HSE06 predicts that the (10-11) surface of CaAl2Ge2O8 in P-3 (ending in O over Al, from the bulk band edges) has a surface ionization energy of 8.96 eV.
r2SCAN gives the (001) surface of Cu4MnTe4 in I-42m (11.8 Å film) a magnetic moment of 0.38 μB/atom.
PBEsol gives Al2Si2O7 in P21/m a formation energy of -2.86 eV/atom. Experiment gives Al2Si2O7 (metakaolinite) a formation enthalpy of -792.7 kcal/mol, or -3.125 eV/atom (298 K).
r2SCAN predicts that trigonal BGa$_2$As$_2$Sb in P3m1 has a lowest optical phonon at the zone centre (negative if imaginary) of 59.17 cm⁻¹, a mean lattice thermal conductivity at 300 K of 40.87 W/(m K), a lattice thermal conductivity across the c axis at 300 K of 45.24 W/(m K), a lattice thermal conductivity along the c axis at 300 K of 32.14 W/(m K) and a mean lattice thermal conductivity at 300 K with a single isotope of each element of 42.30 W/(m K).
r²SCAN+rVV10 with HSE06 band edges gives O vacancy in C6H3Cl2OTl in P21/c a unpaired electrons (charge +1) of 1, a unpaired electrons (charge 0) of 0.00 and a unpaired electrons (charge -1) of 1.
r²SCAN+rVV10 gives orthorhombic RbGdCuSe$_3$ in Cmcm a mean Bader charge (Rb) of 0.81 e, a mean Bader charge (Gd) of 1.82 e, a mean Bader charge (Cu) of 0.42 e and a mean Bader charge (Se) of -1.02 e.
r2SCAN gives tetragonal YTi$_2$Si$_2$ in I4/mmm a mean spins with what they induce (Ti) of 0.91 μB.
r²SCAN+U gives SrFePuO5 in C2/c a magnetic moment of 0.00 μB/atom.
r²SCAN+U gives a (210)-oriented surface of orthorhombic Mn$_3$SiO$_4$F$_2$ in Pnma (Mn-terminated, with F (out of OF), O (out of OF) and MnSiO$_2$ beneath) a filled surface states above valence top of 0.17 eV, an empty surface states below conduction bottom of 0.37 eV and a tensile surface stress averaged over directions of -0.1 N/m.
r²SCAN + spin-orbit coupling predicts that conduction-band electrons in moganite (silica) in C2/c has a Seebeck coefficient at 300 K (doping 1e+18 per cm³) of -404 μV/K, a Seebeck coefficient at 300 K (doping 1e+19 per cm³) of -213 μV/K and a Seebeck coefficient at 300 K (doping 1e+20 per cm³) of -69 μV/K.
LDA predicts that trigonal Zr$_2$TiSe$_6$ in P-31m has a calculated band gap of 0.00 eV.
r2SCAN predicts that Am$_2$Hf$_2$O$_7$ pyrochlore has a site moments (Am) of 5.41 μB.
r²SCAN+rVV10 predicts that monoclinic Tl₃RuCl₇ in Cm, No. 8 has a nearest neighbours (Ru–Cl) of 2.31 Å and a nearest neighbours (Tl–Cl) of 2.78 Å.
r2SCAN gives trigonal RuRh in P-3m1 a mean Bader basin volume (Ru) of 13.3 Å³ and a mean Bader basin volume (Rh) of 14.0 Å³.
r2SCAN gives Y2PdAl6Si4 in R-3m a resistivity times mean free path along worst axis of 86.1 ×10⁻¹⁶ Ω m².
r²SCAN+rVV10 predicts that a (001)-oriented surface of orthorhombic KGaSb$_4$ in Pnma has a surface energy of 0.54 J/m2.
HSE06+D3 gives monoclinic CaClI in C2/m (-1.5% [001] uniaxial strain) a longest distance from Ca to its first shell of neighbours of 2.755 Å and a mean transverse strain of 0.319 %.
PBEsol gives monoclinic Cu$_2$SiS$_3$ (under 2.5 GPa) a hole mass (harmonic mean over directions) of 0.539 m_e.
r2SCAN predicts that monoclinic Sr$_2$Au$_2$In in C2/c has a unscreened plasma energy of free electrons of 3.32 eV, a least unscreened plasma energy over polarisations of 3.06 eV, a lowest plasmon of 8.78 eV, a plasmonic quality −ε1/ε2 at 633 nm of 0.98, a sunlight absorbed by an opaque piece of 34 % and a daylight through a 10 nm film of 40 %.
HSE06 predicts that the point defect Ag$_{Cu}$ (site 1 of 4) in zeta-Cu$_{10}$Sn$_3$ in P6$_3$/m (on 1 of 20 sublattice sites) has a density of states within about 0.4 eV of the Fermi level of 0.176 states/eV per atom.
r²SCAN+U predicts that monoclinic HoCoB$_5$O$_{10}$ in P2$_1$/c has an electrons per atom (filled shells, Ho 5d) of 1.1, a band centre from the valence band top (filled shells, Ho 5d) of -3.52 eV, an electrons per atom (filled shells, Co 3d) of 7.2, a band centre from the valence band top (filled shells, Co 3d) of -2.23 eV, an electrons per atom (filled shells, B 2p) of 1.1 and a band centre from the valence band top (filled shells, B 2p) of -5.78 eV.
HSE06 + spin-orbit coupling gives conduction-band electrons in tetragonal MgBeSn$_2$As$_4$ in I-4 a Seebeck coefficient at 900 K (doping 1e+18 per cm³) of -559 μV/K, a Seebeck coefficient at 900 K (doping 1e+19 per cm³) of -364 μV/K, a Seebeck coefficient at 900 K (doping 1e+20 per cm³) of -192 μV/K and a Seebeck coefficient at 900 K (doping 1e+21 per cm³) of -105 μV/K.
r2SCAN predicts that Sr2NbN3 in C2/c has a rms displacement at 298 K (Sr, a) of 0.104 Å, a rms displacement at 298 K (Sr, b) of 0.083 Å, a rms displacement at 298 K (Sr, c) of 0.087 Å, a rms displacement at 298 K (Nb, a) of 0.067 Å, a rms displacement at 298 K (Nb, b) of 0.068 Å and a rms displacement at 298 K (Nb, c) of 0.067 Å.
r2SCAN gives monoclinic LiSr$_2$Zn$_2$GaN$_4$ in P2$_1$/m a shear modulus of 80 GPa and a Young's modulus of 194 GPa.
r2SCAN gives hexagonal NaNbO$_2$ in P6$_3$/mmc a nearest neighbours (Nb–O) of 2.15 Å and a nearest neighbours (Na–O) of 2.32 Å.
r²SCAN+rVV10 gives orthorhombic Ca$_3$TeSe$_2$ in Immm a volume of 27.8 Å³/atom.
r²SCAN with HSE06 band edges gives interstitial Si in gamma-Si3N4 in Fd-3m (in the growth that favours it most) a formation energy with Fermi level in mid gap of 7.88 eV.
r2SCAN gives rhombohedral Sr$_6$CdSn(BO$_3$)$_6$ in R-3 a formation energy of -2.82 eV/atom.
r²SCAN+U gives monoclinic MnFeNb$_4$O$_{12}$ in P2$_1$ a bulk modulus of 152 GPa.
HSE06 + spin-orbit coupling predicts that monoclinic Cu$_2$CdGeTe$_2$S$_2$ in C2 has a undoped conductivity over relaxation time (600 K) of 0.00023 ×10¹⁸ per Ω m s and a undoped conductivity over relaxation time (900 K) of 0.011 ×10¹⁸ per Ω m s.
r²SCAN+U predicts that triclinic MgFeP$_2$O$_7$ in P-1 has an energy above hull of 0.0 meV/atom and a density of 3.48 g/cm³.
r2SCAN gives monoclinic AgScV$_2$O$_7$ in C2 (evaluated at temperature T = 300 K) a frequency below which heat is carried (50%) of 90 cm-1 and a frequency below which heat is carried (90%) of 335 cm-1.